* Ba2YbPuO6 (C2/m): r²SCAN magnetisation 0.29 T
* rhombohedral Li3SrFeN3 (lithium strontium iron nitride) (R-3, No. 148): r²SCAN magnetisation 0.38 T, spin polarisation at Fermi level 100 %
* rhombohedral Cu3NiCr8S16 (copper nickel chromium sulfide) (R3m, No. 160): r²SCAN magnetisation 0.48 T, spin polarisation at Fermi level 69 %
* rhombohedral RbCeZn2Br8 (rubidium cerium zinc bromide) (R-3, No. 148): r2SCAN+U magnetisation 0.029 T
* tetragonal intermetallic Y5Rh2Bi (I4/mcm, No. 140): r²SCAN magnetisation 0.024 T, spin polarisation at Fermi level -4 %
* hexagonal UPdSb (uranium palladium antimonide) (P6_3/mmc, No. 194): r²SCAN magnetisation 0.49 T, spin polarisation at Fermi level 95 %
* AcPuSe2 (R-3m): r2SCAN+rVV10 magnetisation 0.59 T, spin polarisation at Fermi level 52 %
* rhombohedral LiAmSe2 (lithium americium selenide) (R-3m, No. 166): r²SCAN magnetisation 0.72 T, spin polarisation at Fermi level 100 %
* monoclinic C4H8Cl2CoO2 (C2/c, No. 15): r2SCAN+rVV10 magnetisation 0.20 T
* Ca2HfRuO6 (P21/c): r²SCAN magnetisation 0.19 T, spin polarisation at Fermi level -100 %
* tetragonal intermetallic CrPt6Sn (P4/mmm, No. 123): r²SCAN magnetisation 0.30 T, spin polarisation at Fermi level 48 %
* orthorhombic Y3Co4Si4 (yttrium cobalt silicide) (Immm, No. 71): r²SCAN magnetisation 0.098 T, spin polarisation at Fermi level -3 %
* cubic BaSrBiMgO6 (F-43m, No. 216): r²SCAN magnetisation 0.083 T, spin polarisation at Fermi level -99 %
* YBiRuO6 (P-31c): r²SCAN magnetisation 0.20 T, spin polarisation at Fermi level 83 %
* trigonal Ce3Br7Cl (P3m1, No. 156): r2SCAN+rVV10 magnetisation 0.11 T, spin polarisation at Fermi level 100 %
* tetragonal HfFe2B2 (hafnium iron boride) (I4/mmm, No. 139): r²SCAN magnetisation 0.88 T, spin polarisation at Fermi level 14 %
* triclinic BaIn2CrF8 (barium indium chromium fluoride) (P-1, No. 2): r2SCAN+U magnetisation 0.24 T
* TaNi5Rh2 (Pbam): r²SCAN magnetisation 0.39 T, spin polarisation at Fermi level -56 %
* Yb3TlN (Pm-3m): r²SCAN magnetisation 0.17 T, spin polarisation at Fermi level -85 %
* monoclinic UHf2S6 (uranium hafnium sulfide) (C2/m, No. 12): r2SCAN+rVV10 magnetisation 0.11 T, spin polarisation at Fermi level 100 %
* orthorhombic intermetallic Y5Sc (Amm2, No. 38): r²SCAN magnetisation 0.24 T, spin polarisation at Fermi level -6 %
* orthorhombic HfCoSi (hafnium cobalt silicide) (Pnma, No. 62): r²SCAN magnetisation 0.22 T, spin polarisation at Fermi level 16 %
* LaNiPt4 (P6/mmm): r²SCAN magnetisation 0.054 T, spin polarisation at Fermi level 5 %
* V3Rh2Ir3 (Immm): r²SCAN magnetisation 0.16 T, spin polarisation at Fermi level 1 %
* SrLa4Zn5 (P4/mmm): r²SCAN magnetisation 0.002 T, spin polarisation at Fermi level -1 %
* orthorhombic intermetallic Mn14CoRu (Cmmm, No. 65): r²SCAN magnetisation 0.45 T, spin polarisation at Fermi level 0.0 %
* hexagonal intermetallic CaLa5Sn3 (P6_3/mcm, No. 193): r²SCAN magnetisation 0.14 T, spin polarisation at Fermi level -24 %
* orthorhombic intermetallic TiFe2Co3 (Cmmm, No. 65): r²SCAN magnetisation 1.70 T, spin polarisation at Fermi level 26 %
* tetragonal intermetallic La5Mg4In4 (I4/m, No. 87): r²SCAN magnetisation 0.076 T, spin polarisation at Fermi level 38 %
* CeB2O4Cl (P-1): r2SCAN+U magnetisation 0.11 T
* V2MnFe (Fm-3m): r²SCAN magnetisation 0.22 T, spin polarisation at Fermi level 54 %
* monoclinic intermetallic Sc6PdZn3 (P2_1/m, No. 11): r²SCAN magnetisation 0.060 T, spin polarisation at Fermi level 9 %